First-principles data

r²SCAN predicts that GeS₄Se₃Y₈ (R-3m, No. 166) has a shear modulus of 52.1 GPa, an E-modulus of 130 GPa, a negative ratio of transverse to axial strain of 0.25, a density ρ of 5.24 g/cm3, a bulk modulus of 86.8 GPa and a universal anisotropic index of 1.2.